Calculated properties

| Crystal | Symmetry | Method | N(EF) including spin-orbit coupling [per eV per atom] |
|---|---|---|---|
| GeSnTe2 | No. 166 | r2SCAN+rVV10 | 0.002 |